Simulation summary

compound & space group & system & functional & remark & result & experimental value \\
\hline
Cd$_2$LaRh intermetallic & Cmcm & - & OFR2 & doubtful: it includes the strain energy of another functional's geometry & formation energy -0.53 eV/atom & - \\
cesium rubidium calcium chloride (CsRb$_2$Ca$_2$Cl$_7$) & I4/mmm & - & r2SCAN+rVV10 & - & energy above hull 13 meV/atom; cohesive energy 3.93 eV/atom; density 2.74 g/cm³ & - \\
Sb$_4$Se$_2$S & R$\bar{3}$m & - & r2SCAN+D4 & - & shear modulus 19 GPa; Young's modulus 48 GPa & - \\
La5Ag4In & P4/mmm & - & r²SCAN & - & bulk modulus 54 GPa & - \\
Cu$_2$MgSiSe$_2$S$_2$ & Fmm2 & - & HSE06 & - & electronic permittivity 5.93; refractive index 2.44; birefringence 0.105; reflectance below the gap 0.175; electronic polarisability 23.9 Å³ per formula unit & - \\
magnesium nickel phosphide (MgNi$_4$P$_2$) & P4$_2$/mnm & - & r²SCAN & - & quadrupole coupling size (Ni) 8.75 MHz; highest NQR line (Ni) 4.38 MHz; field gradient Vzz (P) 2.50 ×10²¹ V/m²; field gradient's asymmetry (P) 0.19 & - \\
sodium plutonium oxide (Na$_3$PuO$_4$) & Fmmm & +1.2% biaxial strain in the (001) plane & GGA-PBEsol & doubtful: the result may have an error that comes from the set-up or the analysis & longest distance from Na to its first shell of neighbours 2.436 Å & - \\
MgSn$_3$Br$_2$Cl$_6$ & C2/m & - & r2SCAN+rVV10 & - & band centre from the valence band top (filled shells, Cl 3p) -2.99 eV & - \\
SbAsF$_8$ & P2$_1$/m & - & r2SCAN+rVV10 & - & formation energy -2.39 eV/atom & - \\
PdPt$_8$Al$_2$ intermetallic & C2/m & - & r²SCAN & - & absorption of a small sphere in water (400 to 700 nm) 15 μm²/μm³; absorption of a small sphere in water (700 to 1350 nm) 3.0 μm²/μm³ & - \\
sodium scandium plutonium selenide (Na$_3$Sc$_2$PuSe$_6$) & C2/m & - & r²SCAN & - & effective density of valence states at 300 K 1e+20 per cm³; distance to the next valence band of its spin 0.00 eV; distance to the valence top of the other spin 0.89 eV & - \\
strontium iridium zinc antimonide (Sr$_2$Ir$_4$ZnSb$_3$) & P$\bar{4}$m2 & - & r²SCAN & - & states at the Fermi level 0.57 per eV per atom & - \\
ZnScRhO4 & Imma & - & r²SCAN & - & Frohlich mass (hole) 2.0 m_e; Frohlich mass (electron) 0.60 m_e & - \\
Tl$_2$Au$_2$Se$_3$S & Amm2 & - & optB88-vdW & doubtful: it includes the strain energy of another functional's geometry & formation energy -0.22 eV/atom & - \\
mercury indium aluminum fluoride (Hg$_2$InAlF$_4$) & P1 & - & GGA-PBEsol & - & transverse speed of sound in a polycrystal 0.676 km/s; elastic Debye temperature 79.84 K & - \\
Ba$_3$SiO$_5$ & I4/mcm & - & r²SCAN & - & rms displacement along one axis at 298 K (Ba) 0.093 Å; rms displacement along one axis at 298 K (Si) 0.076 Å; rms displacement along one axis at 298 K (O) 0.118 Å & - \\
α-WSnO$_4$ & - & +1.2% shear strain between [010] and [001] & PBE0 & doubtful: the differences between the cells may be largely numerical noise or rounding & calculated band gap 2.84 eV & unstrained WSnO4 (α, Pnna): band gap = 1.7 eV (approximate) \\
YTiSbO$_6$ & P312 & - & r²SCAN & without LO-TO splitting & highest zone-center phonon frequency 690 cm-1 & - \\
barium zirconium oxide (Ba$_3$Zr$_2$O$_6$) & I4/mmm & - & GGA-PBEsol & doubtful: the average over energy may be far from the value at the Fermi level itself, and can even change the other way & density of states within about 0.4 eV of the Fermi level 0.221 states/eV per atom & - \\
CaTbInBr6 & P-31c & - & r2SCAN+rVV10 & 4f levels left out & calculated least direct gap 3.41 eV & - \\
rhodium chromium germanide (Rh$_2$CrGe) & Fm$\bar{3}$m & - & r²SCAN & - & unscreened plasma energy of free electrons 3.11 eV; lowest plasmon 16.08 eV; sunlight absorbed by an opaque piece 49 %; daylight through a 10 nm film 21 %; mean interband ε2 from 800 to 2500 nm 29 & - \\
mercury cadmium sulfide (HgCdS$_2$) & Pna2$_1$ & - & r2SCAN+rVV10 & - & calculated band gap 0.70 eV & - \\
Pd6Cu2Au & Fmmm & - & r²SCAN & - & unscreened plasma energy of free electrons 5.92 eV; least unscreened plasma energy over polarisations 5.70 eV; plasmonic quality −ε1/ε2 at 633 nm 0.72; sunlight absorbed by an opaque piece 29 %; daylight through a 10 nm film 26 %; width of hyperbolic range 0.00 eV & - \\
wurtzite BP & - & - & r²SCAN & - & specific heat at 300 K 0.702 J/(g K) & - \\